Mg2NiAg (No. 225) | DFT (LDA) | lowest optical phonon at the zone centre (negative if imaginary): 109.7 cm⁻¹
SNF (P-421c), at 3 GPa | mBJ | computed band gap: 4.84 eV
ordered Bi2Te1.5S1.5 (No. 160), electrons | r2SCAN+SOC (remark: The undoped crystal's own electrons and holes change the coefficient by 10 μV/K or more up to 10¹⁹ per cm³ at 300 K, up to 10²⁰ at 600 K and up to 10²⁰ at 900 K, and the second set's often at heavier doping and lower temperature too. Those values, of which some even have their sign reversed, hang on the gap, and on giving electrons and holes the same relaxation time. r2SCAN usually makes a gap too narrow. HSE06 gives these bands a gap of 0.03 eV) | Seebeck coefficient at 900 K (doping 1e+20 per cm³): -87 μV/K
SrPdAuGa2 (No. 129) | DFT (r2SCAN) | energy of formation: -0.68 eV per atom
HfAuAl (F-43m) | DFT (r2SCAN) | mean on site force constant (Hf): 203 N/m | mean on site force constant (Au): 186 N/m | mean on site force constant (Al): 115 N/m
PdUSe4 (No. 10) | r2SCAN+rVV10 | states at Fermi level with spin-orbit coupling: 0.45 per eV per atom
K2UPu2Se6 (C2/m) | r2SCAN+rVV10 | mean electron mass: 3.00 electron masses
nitryl tetranitratoaurate (Au(NO2)(NO3)4) (No. 14) | r2SCAN+rVV10 | distance to the next valence band: 0.00 eV
Lu2Si2O7 (C2/m), Cl on O's site, site 8j at 0.24 0.15 0.22 | hybrid DFT (HSE06) | transition level above valence band (+1/-1): 5.00 eV | transition level below conduction band (+1/-1): 1.54 eV
CsMnP (No. 129), calculated at 600 K | r2SCAN+rVV10 | lattice thermal conductivity: 1.7 W/(m K) | isotopically pure lattice thermal conductivity: 1.7 W/(m K) | lattice thermal conductivity in 100 nm grains: 1.4 W/(m K) | lattice thermal diffusivity: 1.1 mm²/s | isochoric heat capacity: 1.55 MJ/(m³ K) | heat capacity weighted anharmonic linewidth percent of frequency: 2.7
a-GeSbSe (atomic ratio Ge:Sb:Se = 37:19:44) | r2SCAN+rVV10 (remark: a learned potential made the glass) | harmonic heat capacity (100 K): 0.210 J/(g K) | harmonic heat capacity (150 K): 0.248 J/(g K) | harmonic heat capacity (200 K): 0.266 J/(g K) | harmonic heat capacity (250 K): 0.276 J/(g K) | harmonic heat capacity (300 K): 0.281 J/(g K) | harmonic heat capacity (400 K): 0.287 J/(g K)
Zn2SnO4(100) (Imma) [spinel (110)] covered by HfO2(100) (P4_2/nmc) | r2SCAN+rVV10 with HSE06 band edges | valence offset (film less substrate): -0.86 eV | conduction offset (film less substrate): 2.63 eV